DFT results

formula & symmetry & system & theory & computed energy gap [eV] \\
\hline
CaV1.5Cr0.5O4 & P21/c & random alloy & HSE06 & 2.66 \\
Fe3Ge2O8 & P21/c & - & HSE06 & 1.77 \\